First-principles data

crystal & space group & theory & result \\
\hline
F2H4P2Sn & #12 & r2SCAN+D3(BJ) & unit-cell volume 256.8 Å³; number of atoms in the cell 18; volume per atom 14.26 Å³ \\
B2C2Pu & #127 & r²SCAN & unit cell volume (Z = 2) 106.5 Å³; volume per atom 10.65 Å³ \\
Ge2HfNi2Pd & #99 & LDA & unit-cell volume (6 atoms) 84.05 Å³ \\
Li4O6PdSn & #5 & r²SCAN & cell volume V (24 atoms) 227.5 Å³; volume per atom 9.480 Å³ \\
K2CaThTe4 & P2/m & r2SCAN+rVV10 & cell volume V 294.3 Å³; number of atoms in the cell 8; volume per atom 36.79 Å³ \\
C2InTi3 MAX phase & - & r²SCAN & unit cell volume 160.7 Å³; number of atoms in the cell 12 \\
CaSn2S5 & P-1 & r²SCAN & volume of the unit cell 393.8 Å³; number of formula units Z 2; volume per atom 24.61 Å³ \\
B2Ir2Pr & #70 & r²SCAN & cell volume V 606.0 Å³; number of formula units Z 8 \\
MgO6V2 & #12 & MACE-MPA-0 (machine-learned potential) & conventional cell volume 256.6 Å³; number of atoms in the cell 18; volume per atom 14.26 Å³ \\
GeNbSb & #129 & GGA-PBEsol & unit cell volume (Z = 2) 112.0 Å³; volume per atom 18.67 Å³ \\
OZn & #216 & rigid-ion Morse (force field) & volume of the conventional unit cell (Z = 4) 93.25 Å³ \\
CuNaO & #139 & MACE-MPA-0+D3(BJ) (machine-learned potential) & volume of the unit cell (Z = 8) 358.1 Å³; volume per atom 14.92 Å³ \\
PbS8Sr7 & #123 & r2SCAN+rVV10 & cell volume 433.9 Å³; number of formula units Z 1; volume per atom 27.12 Å³ \\
Zr2GeSiO8 & Pm & vdW-DF2 & unit-cell volume 139.3 Å³; number of formula units Z 1 \\
InNOZn & #26 & GGA-PBEsol & volume of the conventional unit cell 109.5 Å³; number of atoms in the cell 8 \\
wurtzite InP & - & RPBE & volume of the unit cell (Z = 2) 108.9 Å³ \\